When the (100) surface of Y6Ru2In (Immm) (ending in Y over Y and Y2Ru2In) is calculated with r2SCAN, the tensile surface stress τ averaged over in-plane directions is 0.3 N/m.
We ran r2SCAN on Cu$_{2}$Lu(001) surface (Imma, #74) (terminated by 2 Cu over Lu) and found that its tensile surface stress τ averaged over in-plane directions is 0.9 N/m.
We ran r2SCAN on the (100) surface of Y2Ni2In (P4/mbm) (ending in Y over Ni) and found that its tensile surface stress τ averaged over in-plane directions is 0.9 N/m.
When B$_{9}$MgN(01-12) surface (R-3m, #166) (terminated by 4 B over 2 B) is calculated with r2SCAN, the tensile surface stress τ averaged over in-plane directions is 0.7 N/m.
We ran r2SCAN on the (112) surface of SrMgGa3 (I-4m2) (ending in Ga over SrMgGa) and found that its tensile surface stress τ averaged over in-plane directions is 1.0 N/m.
When ordered Hg$_{0.25}$Zn$_{0.75}$Te(010) surface (Pmn2$_{1}$, #31) (terminated by Zn$_{2}$Te$_{2}$ over Te) is calculated with r2SCAN+rVV10, the tensile surface stress τ averaged over in-plane directions is 0.2 N/m.
When BiS$_{3}$Sc(001) surface (P2$_{1}$/m, #11) (terminated by S over Bi) is calculated with r2SCAN+rVV10, the tensile surface stress τ averaged over in-plane directions is 0.5 N/m.
We ran r2SCAN on B$_{6}$Fe$_{3}$Tb$_{4}$(110) surface (C2/m, #12) (terminated by a half layer of B over Tb, Tb, 2 B and Fe) and found that its tensile surface stress τ averaged over in-plane directions is 2.3 N/m.
When the (101) surface of SrNi2Ge2 (I4/mmm) (ending in Ge over Ni) is calculated with r2SCAN, the tensile surface stress τ averaged over in-plane directions is 1.2 N/m.
We ran r2SCAN on PdY$_{3}$(100) surface (Pnma, #62) (terminated by Y over Pd) and found that its tensile surface stress τ averaged over in-plane directions is 1.1 N/m.